DFT results

With DFT (PBEsol), we obtain for rhombohedral InMgSb (space group R3m, no. 160) a volume of the conventional unit cell (hexagonal axes) of 484.9 Å³, a number of atoms in the cell of 18 and a volume per atom of 26.94 Å³.